Formula  Space group  Case  Functional  Remark  Result
Mg₃Al₇Si₄O₂₂  No. 38  -  hybrid DFT (HSE06)  -  calculated E_g 3.1 eV
BaTiO₃ (barium titanate)  No. 20  -  DFT (r2SCAN)  has imaginary modes  minimum phonon frequency (negative if imaginary) -15 1/cm; ω_max 790 1/cm
La₆Ge₂Se₃S  No. 12  -  r²SCAN+rVV10  -  ratio of absorption cross-section to particle volume for a small sphere suspended in water at wavelengths of 400 to 700 nm 16 μm²/μm³; ratio of absorption cross-section to particle volume for a small sphere suspended in water at wavelengths of 700 to 1350 nm 10 μm²/μm³
BaZn(CO3)2  R-3  -  DFT (r2SCAN)  -  volume 12 Å^3/atom
Cr0.25Mn0.75Si  P213  random alloy  DFT (r2SCAN)  -  average sphere-integrated spin moment magnitude per Cr atom 1.23 Bohr magnetons; average sphere-integrated spin moment magnitude per Mn atom 2.08 Bohr magnetons; average sphere-integrated spin moment magnitude per Si atom 0.10 Bohr magnetons
WRu3  P-6m2  -  DFT (r2SCAN)  -  plasma energy ħω_p 7.0 eV; Fermi velocity v_F (rms) 0.51 ×10⁶ m/s; ω_log 18 meV; λ-weighted rms phonon frequency √⟨ω²⟩ 20 meV; λ⟨ω²⟩ 320 meV²; energy below which phonons contribute 50% of the EPC constant λ 19 meV
La₂RhPt₃Sn₄  No. 115  P = 6 GPa  DFT (r2SCAN)  -  volume 22 Å^3/atom
C₇H₈N₂O₃  No. 62  -  r²SCAN+rVV10  -  energy separation ΔE to the next valence band 0.00 eV
Rb₂MnCl₆  No. 225  -  r²SCAN+U+rVV10  -  NN Mn–Cl separation 2.29 angstrom; NN Rb–Cl separation 3.45 angstrom
RbRaF₆  No. 200  uniaxial [001] strain of +1%  DFT (r2SCAN)  -  D(E) averaged from about 0.2 eV below to about 0.2 eV above E_F 1.360 states/eV per atom; E(ε) − E(0) 0.167 meV/atom; uniaxial stress (tension positive) 0.247 GPa
C₄H₄N₂O₂  No. 61  -  r²SCAN+rVV10  -  NN H–O separation 0.98 angstrom; NN C–H separation 1.10 angstrom; NN C–N separation 1.15 angstrom
Cr₆AlSi  No. 123  -  DFT (r2SCAN)  doubtful  lowest optical-branch frequency at the BZ center (negative for an imaginary mode) 179.7 1/cm